First-principles data

monoclinic Cd1 Cu2 Se1 Sn1 Te3 (Cm, no. 8) | GW (G0W0@HSE06) | CBM quasiparticle weight Z 0.77